Simulation summary

PdNiSi [P4/nmm] by GGA-PBEsol -> unit cell volume 74.50 Å³, number of atoms in the cell 6, volume per atom 12.42 Å³
tetragonal Hf₆IrCo [I4/mmm] by MACE-MPA-0 (machine-learned potential) -> unit cell volume (16 atoms) 309.8 Å³, volume per atom 19.36 Å³
NaLuO2 [P63/mmc] by r2SCAN meta-GGA -> volume of the conventional unit cell 105.8 Å³, number of formula units Z 2
orthorhombic Na₂CaFeF₇ [Ima2] by PBE+U -> unit cell volume (Z = 4) 680.2 Å³
rhombohedral TaWMoC₃ [R3] by r2SCAN meta-GGA -> volume of the unit cell (hexagonal axes) 193.1 Å³, number of formula units Z 3, volume per atom 10.73 Å³
orthorhombic nickel dioxide [Pnnm] by r²SCAN+U -> unit cell volume (Z = 2) 55.14 Å³
cubic ordered Al₀.₇₅Ga₀.₂₅Sb [P-43m] by revPBE -> cell volume V (8 atoms) 248.1 Å³, volume per atom 31.02 Å³
tetragonal ZnIn₈ [I4/mmm] by r2SCAN meta-GGA -> cell volume 450.5 Å³, number of atoms in the cell 18
CdSnZn2O4 [Imm2] by rev-vdW-DF2 -> cell volume 258.2 Å³, number of atoms in the cell 16
Pd2Si3 [P63/mmc] by HSE06 hybrid DFT -> unit cell volume 156.0 Å³, number of atoms in the cell 10
SrCuSb [P63/mmc] by r2SCAN meta-GGA -> unit-cell volume (6 atoms) 156.7 Å³
Pd2AgSn [P4/mmm] by MACE-MPA-0 (machine-learned potential) -> unit cell volume 69.20 Å³, number of atoms in the cell 4
MgAl2S4 [I-42m] by HSE06 hybrid DFT -> cell volume V (14 atoms) 306.1 Å³
trigonal AlB₃N₂P₂ [P3m1] by PBE+D3(BJ) -> conventional cell volume (8 atoms) 90.89 Å³
LiIO3 [P63] by MACE-MPA-0 (machine-learned potential) -> cell volume V 138.7 Å³, number of formula units Z 2
rhombohedral Zr₂BeB₃ [R-3] by r2SCAN meta-GGA -> unit cell volume (hexagonal axes) 1184 Å³, number of atoms in the cell 108